Computed values

crystal & symmetry & functional & r2SCAN BTE mean free path Λ50 at 50% thermal conductivity accumulation at 300 K [nm] & Γ_4ph/Γ_total of heat-carrying phonons at 300 K (r2SCAN, BTE) [%] \\
\hline
Na2MnS2 & Ibam & r2SCAN+rVV10 & 15.2 & 14.1 \\
S5 Sc4 Te1 & C2/m & r²SCAN & 28.2 & 6.8 \\